[r2SCAN+U] 4H-strontium manganite, (10-11)-oriented surface, top layer SrO2 (out of SrO3), then Sr, from the bulk band edges: surface ionization energy = 4.96 eV